r²SCAN+D4 gives chalcopyrite copper aluminum sulfide [I-42d, no. 122] an elastic stiffness constant C33 of 126 GPa, an elastic stiffness constant C44 of 52.9 GPa and an elastic stiffness constant C66 of 52.3 GPa. r²SCAN+U shifted to the HSE06 gap gives NaTi2(P2O7)2 [P1, no. 1] a theoretical excess of the optical onset over the energy gap of 0.15 eV, an E_onset (direct absorption, α = 10/μm) of 4.64 eV, a direct optical absorption coefficient α at λ = 589 nm of 0.71 per μm and an ideal solar cell efficiency for a 0.5 μm thick absorber with direct absorption only of 5.2 %. r²SCAN+U+rVV10 predicts that TlVBr2F [P4/mmm] has a ΔE_hull of 74 meV/atom, a density of 6.17 g/cm³ and a formation energy per atom including spin-orbit coupling of -1.537 eV atom⁻¹. r²SCAN+U gives Bi2MnIrO8 (bismuth manganese iridium oxide) [Cmmm, no. 65] a slope of ln(magnetic moment) vs. ln(volume) of 1.58 and an inverse volume compressibility of 120 GPa.